First-principles data

CoCrSe4 (P2/m, #10) by r²SCAN+rVV10 -> N(EF) 0.56 per eV per atom
Ca2Au7Sn2 (C2/m) by r2SCAN meta-GGA -> N(EF) 0.41 per eV per atom
ScZn11 (I41/amd) by r2SCAN meta-GGA -> N(EF) 0.22 per eV per atom
Ti6Zn5Sn (Cmmm) by r2SCAN meta-GGA -> N(EF) 0.38 per eV per atom
Pt2BiTe (P-3m1, #164) by r²SCAN+rVV10 -> N(EF) 0.47 per eV per atom
Co5IrTe12 (C2/m, #12) by r²SCAN+rVV10 -> N(EF) 0.45 per eV per atom
Cu7Si2 (P-3m1, #164) by r2SCAN meta-GGA -> N(EF) 0.24 per eV per atom
Y2PdGa6 (Fm-3m, #225) by r2SCAN meta-GGA -> N(EF) 0.24 per eV per atom
CaRhGeSi2 (I4mm, #107) by r2SCAN meta-GGA -> N(EF) 0.37 per eV per atom
TiIrSe4 (C2/m, #12) by r²SCAN+rVV10 -> N(EF) 0.47 per eV per atom
LaPaTe4 (P21/m, #11) by r²SCAN+rVV10 -> N(EF) 0.23 per eV per atom
TiPd5Ag2 (I4/mmm, #139) by r2SCAN meta-GGA -> N(EF) 0.39 per eV per atom